Simulation summary

[r2SCAN] Ba2RhH5 (Pmn21): volume of the conventional unit cell (16 atoms) = 261.1 Å³, volume per atom = 16.32 Å³
[r²SCAN+U+rVV10] CoMoI5 (C2/m): volume of the conventional unit cell = 959.8 Å³, number of atoms in the cell = 28
[r2SCAN] ZnCdMgO3 (P21): volume of the conventional unit cell (12 atoms) = 157.1 Å³
[r2SCAN] NiHf5Sb3 (P63/mcm): volume of the conventional unit cell = 359.3 Å³, number of atoms in the cell = 18
[GFN1-xTB (tight binding)] Ga5PAs4 (R3m): volume of the conventional unit cell (hexagonal axes) = 710.6 Å³, number of formula units Z = 3
[PBEsol] Pd2LaBaAs2 (P-3m1): volume of the conventional unit cell (6 atoms) = 140.9 Å³
[PET-OMAD-S (machine-learned potential)] Cd2Zn6SeS5Te2 (Cmm2): volume of the conventional unit cell = 735.8 Å³, number of atoms in the cell = 32
[r2SCAN] CrAg3O4 (C2): volume of the conventional unit cell (16 atoms) = 231.7 Å³, volume per atom = 14.48 Å³
[PET-OMAD-S (machine-learned potential)] Ga2NAs (R3m): volume of the conventional unit cell (hexagonal axes) = 199.6 Å³, number of formula units Z = 3
[r²SCAN+D4] ZnCuAgSiSe4 (I-4): volume of the conventional unit cell = 357.4 Å³, number of formula units Z = 2
[PBEsol] GaCs6BAs4 (C2): volume of the conventional unit cell (24 atoms) = 973.3 Å³
[r2SCAN] Al2Fe2Ba2Li4As5P (Pmm2): volume of the conventional unit cell = 322.9 Å³, number of formula units Z = 1, volume per atom = 20.18 Å³
[r2SCAN] Cd4Mg3S6Se (R3m): volume of the conventional unit cell (hexagonal axes) = 1038 Å³, number of atoms in the cell = 42
[r2SCAN] MoZr4N5 (R-3m): volume of the conventional unit cell (hexagonal axes) = 350.0 Å³, number of formula units Z = 3, volume per atom = 11.67 Å³
[r2SCAN] Mg3In2O6 (C2/m): volume of the conventional unit cell (Z = 2) = 248.8 Å³
[r²SCAN+D3(BJ)] AgAuZr4 (P4/mmm): volume of the conventional unit cell = 125.2 Å³, number of formula units Z = 1, volume per atom = 20.86 Å³
[HSE06] In4ScLu3 (I4/mmm): volume of the conventional unit cell (16 atoms) = 392.0 Å³
[r²SCAN+D4] H3PO2Cl (P1): volume of the conventional unit cell (Z = 2) = 180.2 Å³
[r²SCAN+rVV10] CsGeF3 (R3m): volume of the conventional unit cell (hexagonal axes, 15 atoms) = 304.9 Å³
[r2SCAN] La6MgIn (Fm-3m): volume of the conventional unit cell (32 atoms) = 1063 Å³
[r²SCAN+rVV10] AlLiTe2 (I-42d): volume of the conventional unit cell = 474.6 Å³, number of formula units Z = 4
[PBEsol] Sn3Au3CuIn2 (P3m1): volume of the conventional unit cell (9 atoms) = 202.5 Å³
[r2SCAN] ZrPbO3 (P4mm): volume of the conventional unit cell (Z = 1) = 72.86 Å³
[LAK] MgY2Ag (P4mm): volume of the conventional unit cell (4 atoms) = 108.4 Å³
[PBEsol] V4TaZr (I-4m2): volume of the conventional unit cell = 182.8 Å³, number of atoms in the cell = 12
[r2SCAN] CrCu6O8Cl (Fm-3m): volume of the conventional unit cell = 720.0 Å³, number of atoms in the cell = 64
[LDA] CoZrHfP (Pm): volume of the conventional unit cell (8 atoms) = 124.6 Å³
[r2SCAN] CaKCO3F (P-6m2): volume of the conventional unit cell (Z = 1) = 99.58 Å³
[r²SCAN+rVV10] ZnCoTe2O6 (P21/c): volume of the conventional unit cell (Z = 2) = 238.2 Å³, volume per atom = 11.91 Å³
[r²SCAN+rVV10] MgAl2Se2S2 (R-3m): volume of the conventional unit cell (hexagonal axes, Z = 3) = 470.8 Å³, volume per atom = 22.42 Å³
[MACE-MPA-0 (machine-learned potential)] Mn3Ga (P63/mmc) (remark: not the ground state): volume of the conventional unit cell (8 atoms) = 99.75 Å³
[r²SCAN+rVV10] InIrBr6 (C2): volume of the conventional unit cell (Z = 2) = 458.6 Å³